When ordered Sc0.25Al0.75N in Cm, monoclinic is calculated with DFT (r2SCAN), the conventional cell volume is 181.6 Å³, the number of atoms in the cell is 16 and the volume per atom is 11.35 Å³. We ran MACE-MPA-0 (machine-learned potential) on SnO2 in P63/mmc and found that its conventional cell volume (12 atoms) is 360.3 Å³. When hafnium tin sulfide (HfSn2S6) in P-31m, trigonal is calculated with rVV10, the conventional cell volume is 213.1 Å³, the number of atoms in the cell is 9 and the volume per atom is 23.68 Å³. We ran PBE+D3(BJ) on BiGaSe2Te in R3m, rhombohedral and found that its conventional cell volume (hexagonal axes) is 390.3 Å³ and its number of formula units Z is 3.